trigonal GeSi5 (space group P-3m1, No. 164) | MACE-MPA-0 (machine-learned potential) | unit cell volume 251.9 Å³ | number of formula units Z 2
δ-NbNi3 | OFR2 | cell volume V (Z = 2) 95.60 Å³ | volume per atom 11.95 Å³
Be2CdZnSe2S2 (space group C2) | PBEsol | unit cell volume 306.4 Å³ | number of formula units Z 2
rhombohedral K2MgC2O6 (space group R-3m, No. 166) | r2SCAN | conventional cell volume (hexagonal axes, Z = 3) 394.3 Å³
hexagonal FeMnGe (space group P6_3/mmc, No. 194) | PBEsol | conventional cell volume (6 atoms) 72.97 Å³
Mg2AgPd3Zn2 (space group Fmmm) | PET-OMat-S (machine-learned potential) | volume of the conventional unit cell 499.7 Å³ | number of atoms in the cell 32
tetragonal RbMoRuAs2 (space group I-4m2, No. 119) | PBE | cell volume V 234.8 Å³ | number of formula units Z 2 | volume per atom 23.48 Å³
BaSr2Hf6N9 (space group P-31m) | r2SCAN | unit cell volume 244.4 Å³ | number of atoms in the cell 18
cubic Sc3Al5O12 (space group Ia-3d, No. 230) | PBE0 | unit cell volume (Z = 8) 1584 Å³ | volume per atom 9.900 Å³
double perovskite Ba2CdWO6 (space group Fm-3m, No. 225) | HSE06 | volume of the conventional unit cell 585.8 Å³ | number of formula units Z 4 | volume per atom 14.64 Å³
hexagonal vanadium nitride (VN) (space group P6_3mc, No. 186) | PBE | conventional cell volume (Z = 2) 42.95 Å³ | volume per atom 10.74 Å³
tetragonal SrHN (space group I4mm, No. 107) | HSE06 | volume of the unit cell (Z = 2) 85.68 Å³ | volume per atom 14.28 Å³
trigonal Ti3Cr3C4 (space group P3m1, No. 156) | PET-OMat-S (machine-learned potential) | cell volume 110.1 Å³ | number of atoms in the cell 10 | volume per atom 11.01 Å³
monoclinic TiSe2O6 (space group P2_1/c, No. 14) | MACE-MPA-0 (machine-learned potential) | cell volume V 272.8 Å³ | number of formula units Z 2
monoclinic Pt3Zn7 (space group C2/m, No. 12) | r2SCAN | unit-cell volume (20 atoms) 281.8 Å³
BaIrO3 (space group Pm-3m) | r2SCAN | unit-cell volume (Z = 1) 65.25 Å³ | volume per atom 13.05 Å³